Q: What does MACE-MPA-0 (machine-learned potential) give for BaPtGaSn$_{2}$ (I4mm)?
A: The conventional cell volume (10 atoms) is 258.8 Å³.